Calculated properties

| Formula | Symmetry | Functional | Result |
|---|---|---|---|
| PrCr2Si2C | P4/mmm, tetragonal | r2SCAN meta-GGA | largest local spin moment inside an atomic sphere, neglecting 4f moments 1.50 μ_B; energy of the lowest competing magnetic order relative to the lowest altermagnetic order -178 meV per magnetic atom |
| Dy2FeC4 | Ibam, orthorhombic | r2SCAN meta-GGA | largest local spin moment inside an atomic sphere, neglecting 4f moments 0.56 μ_B |